DFT results

Crystal & Symmetry & System & Theory & Remark & Result \\
\hline
B6N5Sb & Cm & - & PBEsol & - & crystal density 3.969 g/cm^3; ⟨dNN⟩ 1.575 Å; unit-cell edge length a 19.81 Å; lattice parameter b 2.566 Å; lattice parameter c 4.310 Å; conventional unit-cell parameter β 101.4 degrees \\
FeRuO4 & P21/c & - & r²SCAN & - & energy of the lowest non-ferromagnetic order relative to the ferromagnetic state -36 meV per magnetic atom \\
β-Al₁.₂₅In₀.₅Ga₀.₂₅O₃/β-Al₁.₅In₀.₅O₃, coherently strained to (2̄01)-oriented β-Ga₂O₃ & - & - & a dielectric-dependent hybrid + SOC & this method failed a lab check: barrier for holes & VBM of β-Al₁.₂₅In₀.₅Ga₀.₂₅O₃ relative to β-Al₁.₅In₀.₅O₃ 0.142 eV \\
strontium sulfide SrS₄ & C2/c, monoclinic & - & PBEsol & - & softest optical mode frequency at q = 0 (negative if unstable) 43.68 1/cm \\
yttrium scandium tantalum germanide YScTa₂Ge₂ & P4mm, tetragonal & - & r²SCAN & - & modulus of the Y atomic spin moment with SO coupling 0.17 μ_B; modulus of the Sc atomic spin moment with SO coupling 0.33 μ_B; total spin moment M_spin with spin–orbit coupling (SOC) 1.26 μB per formula unit \\
ruthenium aluminum silicide Ru₃Al₂Si₃ & P1̄, triclinic & interstitial H atom, growth conditions most conducive to defect formation & r2SCAN with HSE06 band edges & - & E_f(q = +1, EF = E_VBM) 1.40 eV; E_f(q = 0, EF = E_VBM) 1.99 eV; E_f(q = -1, EF = E_VBM) 2.63 eV \\
titanium vanadium arsenide TiVAs & Pnma, orthorhombic & - & r²SCAN & - & absorption cross section per unit volume of a small sphere in water from 400 to 700 nm 14 μm²/μm³; absorption cross section per unit volume of a small sphere in water from 700 to 1350 nm 4.7 μm²/μm³ \\
Zn₁₅RuO₁₂S₄ & Cm, monoclinic & - & r²SCAN & - & computed band-gap energy 0.00 eV \\
barium platinum oxide BaPt₂O₄ & I4₁/a, tetragonal & - & r²SCAN & - & CIELAB lightness L* 32; a* -2; CIE b* -24; chroma (C*ab) 24 \\
FeRuPtAl & F-43m & - & r²SCAN & - & plasma frequency ωp 4.38 eV; root mean square (RMS) electron velocity on the Fermi surface 5.44 ×10⁵ m/s; product of resistivity and mean free path 18.6 ×10⁻¹⁶ Ω m²; transport spin polarization Pt 75 % \\
La₃CSb & Cmcm, orthorhombic & - & r2SCAN+rVV10 & - & computed band-gap energy 0.00 eV \\
ZnBeS2 & Cm & holes & r2SCAN + SOC & - & thermoelectric power at 900 K and a carrier density of 1e+18 cm⁻³ 689 μV K⁻¹; thermoelectric power at 900 K and a carrier density of 1e+19 cm⁻³ 491 μV K⁻¹; thermoelectric power at 900 K and a carrier density of 1e+20 cm⁻³ 301 μV K⁻¹; thermoelectric power at 900 K and a carrier density of 1e+21 cm⁻³ 150 μV K⁻¹ \\